Computed values

RhEuSi₃ in I4mm, tetragonal
functional: r2SCAN
Eu-5d N(E_F) per eV per Eu atom: 0.22
Eu-4f N(E_F) per eV per Eu atom: 0.94
Rh-4d N(E_F) per eV per Rh atom: 0.23
Si-3p N(E_F) per eV per Si atom: 0.18

La5ZnGa4 in P4/mmm
functional: r2SCAN
La-5d N(E_F) per eV per La atom: 0.89
La-4f N(E_F) per eV per La atom: 0.11
Zn-3d N(E_F) per eV per Zn atom: 0.019
Ga-4s N(E_F) per eV per Ga atom: 0.042
Ga-4p N(E_F) per eV per Ga atom: 0.44

CrFe5Rh6 in Immm
functional: r2SCAN
Cr-3d N(E_F) per eV per Cr atom: 0.87
Fe-3d N(E_F) per eV per Fe atom: 0.54
Rh-4d N(E_F) per eV per Rh atom: 0.26

Ca2Pt2In in C2/c
functional: r2SCAN
Ca-3d N(E_F) per eV per Ca atom: 0.18
Pt-5d N(E_F) per eV per Pt atom: 0.15
In-5s N(E_F) per eV per In atom: 0.030
In-5p N(E_F) per eV per In atom: 0.63

PdMo₂Ta₃ in P4/mmm, tetragonal
functional: r2SCAN
Ta-5d N(E_F) per eV per Ta atom: 0.73
Mo-4d N(E_F) per eV per Mo atom: 0.51
Pd-4d N(E_F) per eV per Pd atom: 0.38

Ga₂MgLa₈ in Immm, orthorhombic
functional: r2SCAN
La-5d N(E_F) per eV per La atom: 1.23
La-4f N(E_F) per eV per La atom: 0.14
Ga-4s N(E_F) per eV per Ga atom: 0.055
Ga-4p N(E_F) per eV per Ga atom: 0.47

ZnNiSc₄ in F-43m, cubic
functional: r2SCAN
Sc-3d N(E_F) per eV per Sc atom: 1.07
Ni-3d N(E_F) per eV per Ni atom: 0.26
Zn-3d N(E_F) per eV per Zn atom: 0.015

SnGa₅Zn₂ in Immm, orthorhombic
functional: r2SCAN
Zn-3d N(E_F) per eV per Zn atom: 0.014
Ga-4s N(E_F) per eV per Ga atom: 0.12
Ga-4p N(E_F) per eV per Ga atom: 0.26
Sn-5s N(E_F) per eV per Sn atom: 0.063
Sn-5p N(E_F) per eV per Sn atom: 0.52

PdSr₂As₂ in C2/m, monoclinic
functional: r²SCAN+rVV10
Sr-4d N(E_F) per eV per Sr atom: 0.23
Pd-4d N(E_F) per eV per Pd atom: 0.45
As-4s N(E_F) per eV per As atom: 0.011
As-4p N(E_F) per eV per As atom: 0.57

Tl3USe3 in P21/m
functional: r²SCAN+rVV10
Tl-6s N(E_F) per eV per Tl atom: 0.015
Tl-6p N(E_F) per eV per Tl atom: 0.23
U-6d N(E_F) per eV per U atom: 0.090
U-5f N(E_F) per eV per U atom: 0.60
Se-4p N(E_F) per eV per Se atom: 0.042

CrAg₃O₆ in Cmc2₁, orthorhombic
functional: r2SCAN
Ag-4d N(E_F) per eV per Ag atom: 0.33
Cr-3d N(E_F) per eV per Cr atom: 0.15
O-2p N(E_F) per eV per O atom: 0.18

Au₂Ag₃Ba₃ in Cmcm, orthorhombic
functional: r2SCAN
Ba-5d N(E_F) per eV per Ba atom: 0.66
Ag-4d N(E_F) per eV per Ag atom: 0.024
Au-5d N(E_F) per eV per Au atom: 0.041